crystal & space group & system & theory & remark & static dielectric constant κ & expt. \\
\hline
cubic ZnC₂N₂ & P-43m, No. 215 & - & r2SCAN & - & 3.0 & - \\
TaO₅P & Ama2, No. 40 & - & r2SCAN & - & 14.3 & - \\
Th4O4SeS3 & I4mm & - & r2SCAN & - & 25.1 & - \\
CdZn3S4 & P3m1 & -0.75% biaxial strain in the (10-10) plane & PBE & - & 9.4 & - \\
wurtzite InP & - & -1% uniaxial strain along [0001] & r2SCAN+D4 & doubtful & 11.9 & unstrained InP (zincblende, F-43m): static permittivity = 12.6 (298 K) \\
Ti₂ScNaO₆ & Pmn2₁, No. 31 & - & HSE06 & - & 139.5 & - \\
NaSi₂N₃ & Cmc2₁, No. 36 & -2.4% uniaxial strain along [010], other dimensions held & PBEsol & - & 8.2 & - \\
BeZnO2 & Cm & - & PBE & - & 9.4 & - \\
Pb₂TlO₂Cl₃ & C2/m, No. 12 & - & r2SCAN+rVV10 & - & 27.8 & - \\
Lu₂LiO₂N & P-3m1, No. 164 & - & r2SCAN & - & 43.4 & - \\
spinel MoNa₂O₄ & - & +1% biaxial strain in the (001) plane & PBEsol & - & 6.7 & unstrained MoNa2O4 (Fd-3m): static permittivity = 4.1 (ceramic, microwave, 13.394 GHz) \\
CaSrAsI & Pmm2, No. 25 & - & PBEsol & doubtful & 9.2 & - \\